DFT results

PET-OMat-S+D3(BJ) (machine-learned potential) gives trigonal MoWS2Te2 (P3m1) a cell volume V (6 atoms) of 122.5 Å³.